{"formula": "Ga3Ta5", "sg": "I4/mcm", "xc": "r²SCAN", "unit cell volume [Å³]": 532.2, "number of atoms in the cell": 32}
{"formula": "TiBaTe3", "sg": "P3m1", "xc": "optB88-vdW", "unit cell volume (Z = 1) [Å³]": 172.6}
{"formula": "RbScSe2O6", "sg": "P63mc", "xc": "PBE0", "unit cell volume [Å³]": 345.2, "number of atoms in the cell": 20}
{"formula": "Y2O2Se", "sg": "P-3m1", "xc": "r2SCAN+rVV10", "unit cell volume (Z = 1) [Å³]": 85.85, "volume per atom [Å³]": 17.17}
{"formula": "TlScLi2", "sg": "Fm-3m", "xc": "r²SCAN", "unit cell volume [Å³]": 284.8, "number of formula units Z": 4}
{"formula": "In2TlCs3O6", "sg": "C2/m", "xc": "r²SCAN", "unit cell volume [Å³]": 418.1, "number of formula units Z": 2}
{"formula": "V2BiEuO8", "sg": "I-4m2", "xc": "r²SCAN", "unit cell volume [Å³]": 339.6, "number of atoms in the cell": 24}
{"formula": "Er2TeSe2", "sg": "Immm", "xc": "r2SCAN+rVV10", "unit cell volume [Å³]": 304.3, "number of atoms in the cell": 10, "volume per atom [Å³]": 30.43}
{"formula": "KPd2S3", "sg": "R-3m", "xc": "r²SCAN", "unit cell volume (hexagonal axes, 36 atoms) [Å³]": 823.3}
{"formula": "AuCoFeV", "sg": "Pmmm", "xc": "r²SCAN", "remark": "doubtful", "unit cell volume (4 atoms) [Å³]": 54.44, "volume per atom [Å³]": 13.61}
{"formula": "ScPtSn", "sg": "P-62c", "xc": "r²SCAN", "unit cell volume (18 atoms) [Å³]": 350.1}
{"formula": "RhSiS", "sg": "P21/c", "xc": "r²SCAN", "unit cell volume (12 atoms) [Å³]": 189.4}
{"formula": "In3WTe2", "sg": "I4/mmm", "xc": "PBEsol", "unit cell volume [Å³]": 326.7, "number of formula units Z": 2}
{"formula": "TlInF6", "sg": "P3", "xc": "PBEsol", "unit cell volume [Å³]": 367.3, "number of formula units Z": 3}
{"formula": "YSiGeTaO8", "sg": "I-4", "xc": "SevenNet-0 (machine-learned potential)", "unit cell volume [Å³]": 255.0, "number of atoms in the cell": 24, "volume per atom [Å³]": 10.63}
{"formula": "Al6AgCo", "sg": "R-3", "xc": "r²SCAN", "unit cell volume (hexagonal axes) [Å³]": 441.8, "number of formula units Z": 3, "volume per atom [Å³]": 18.41}
{"formula": "hexagonal close-packed Pt", "xc": "SevenNet-l3i5 (machine-learned potential)", "unit cell volume (2 atoms) [Å³]": 31.58}
{"formula": "NbTaO5", "sg": "Pmc21", "xc": "PBEsol", "unit cell volume (Z = 2) [Å³]": 242.1, "volume per atom [Å³]": 17.29}
{"formula": "Al5BN3P3", "sg": "Cm", "xc": "PBE", "unit cell volume (24 atoms) [Å³]": 340.6, "volume per atom [Å³]": 14.19}
{"formula": "Hf3ZrC2", "sg": "R-3m", "xc": "r²SCAN", "unit cell volume (hexagonal axes) [Å³]": 596.5, "number of formula units Z": 6}
{"formula": "GaAuNiSr", "sg": "R3m", "xc": "MACE-MPA-0 (machine-learned potential)", "unit cell volume (hexagonal axes, 12 atoms) [Å³]": 268.3, "volume per atom [Å³]": 22.36}
{"formula": "TaSr2O4", "sg": "I4/mmm", "xc": "r²SCAN", "unit cell volume (Z = 2) [Å³]": 203.8, "volume per atom [Å³]": 14.56}
{"formula": "La2HfZn3In6", "sg": "C2/m", "xc": "SOGGA", "unit cell volume (Z = 2) [Å³]": 532.9}
{"formula": "CaTc2Ge2", "sg": "I4/mmm", "xc": "PBE", "unit cell volume (10 atoms) [Å³]": 185.0}